Calculated properties

chalcopyrite P2SiZn (I-42d, #122) / Boltzmann equation in the hybrid HSE06 / relative coherence contribution to the lattice thermal conductivity at 300 K (BTE, HSE06) 0.57 % / ratio of κL along the most conductive direction to that along the least conductive at 300 K (Boltzmann transport, HSE06) 1.03 / phonon thermal conductivity κph in the direction where it is lowest, from the Boltzmann equation with HSE06 at 300 K 27.21 W m-1 K-1 / average phonon linewidth as a percentage of frequency at 300 K from a BTE calculation at the HSE06 level 0.62 % / HSE06 lattice thermal conductivity κ_lat at 300 K, averaged over x, y and z 27.5 W m-1 K-1